First-principles data

Rb2MgGeTe4 in I-42m by PET-OMAD-S (machine-learned potential) -> shear modulus (VRH average) 10.61 GPa, Hill Young's modulus EH 26.53 GPa, elastic constant C11 30.77 GPa, elastic constant C12 9.85 GPa, elastic constant C13 8.67 GPa, elastic constant C33 44.87 GPa
tetragonal LaAuAsF in P4/nmm, tetragonal by r2SCAN meta-GGA -> formation energy -2.08 eV atom⁻¹
RbPdNp2Se4 in Cmcm by r2SCAN+rVV10 -> magnetisation μ0M 0.38 T, degree of spin polarisation at the Fermi energy 54 %
ZrCo3Ga2 in P-3m1 by r2SCAN + spin-orbit coupling -> magnetocrystalline anisotropy constant 0.084 MJ/m³, magneto-crystalline anisotropy energy E_MCA 0.014 meV per magnetic atom
rutile SnO2, sulfur interstitial migration, doubly positive by r2SCAN meta-GGA (remark: this method missed its lab check) -> barrier height for migration in the [0 0 1] direction 1.29 eV
monoclinic La5BiTe5 in C2/m, monoclinic by HSE06 hybrid DFT -> calculated band gap Eg 0.00 eV
orthorhombic HfTa4Nb2 in Ama2, orthorhombic by r2SCAN meta-GGA -> average QTAIM atomic volume of Hf 15.8 Å^3, average QTAIM atomic volume of Ta 20.4 Å^3, average QTAIM atomic volume of Nb 17.4 Å^3
InSb2O4Cl in P4/mmm by r2SCAN meta-GGA -> Sb–O nearest-neighbor distance 2.15 Å, In–O nearest-neighbor distance 2.29 Å, Sb–Cl nearest-neighbor distance 3.29 Å